Formula, Symmetry, Case, Method, Remark, Result
half-Heusler TiNiSi(1 0 0) surface, -, treated as non-magnetic, r2SCAN meta-GGA, -, surface energy σ 2.54 J m⁻²
tetragonal Mn4Pt15Sn, P4/mmm, -, r2SCAN meta-GGA, -, magnitude of the Mn spin magnetic moment with spin-orbit coupling 4.06 μ_B; total spin magnetic moment with spin-orbit coupling 18.30 μB per formula unit
trigonal CsNiRuBr6, P312, -, r2SCAN+U+rVV10, -, electron DOS effective mass 8.7 mₑ; effective density of states in the conduction band at 300 K 6.4e+20 cm^-3; E(next same-spin CB) − E(lowest CB) 1.15 eV; effective mass (holes) 11 mₑ; DOS effective mass m*_DOS (holes) 8.9 mₑ; effective density of states at the valence band edge at 300 K 6.6e+20 cm^-3
orthorhombic Ba4AsPO, Cmcm, -, r2SCAN and r2SCAN+rVV10, has imaginary modes, optical dielectric constant 7.49; refr. index 2.74; birefringence δ 0.092; R (below Eg) 0.216; optical polarizability 36.5 Å³ per formula unit; frequency of the highest polar LO mode 311 1/cm
orthorhombic Bi3InS6, Cmc2_1, -, r2SCAN+rVV10 and r2SCAN, -, "highest longitudinal piezoelectric constant e 2.57 C/m2; hydrostatic charge coefficient dh (absolute value) 18.0 pC/N; maximum g33 over all directions 68.3 mV m/N; highest electromechanical coupling constant K² (thickness mode) 7.6 %; maximum TSM electromechanical coupling k² 34.4 %; maximum effective transverse piezoelectric coefficient e31,f 4.30 C/m2"
SmAuSb2, P4/nmm, -, r2SCAN+rVV10, -, antimony 5p occupation number per atom 3.5; occupied Sb 5p band centre relative to EF -3.08 eV
orthorhombic LaInO3(100)/orthorhombic SiS2(010) stack, -, -, r2SCAN+rVV10, -, W_sep 0.32 J m⁻²; minimum atom–atom distance between film and substrate 2.93 Å; interfacial dipole energy 0.29 eV
monoclinic AgRu(SO4)2, C2/m, -, r2SCAN shifted to the HSE06 gap, -, static refractive index n(0) 1.87; optical dielectric constant 3.51; refractive index n (λ = 589 nm) 1.94; double refraction at long wavelengths 0.112; Δn at 589 nm 0.170; absorption threshold for vertical transitions at α = 1 μm⁻¹ 2.76 eV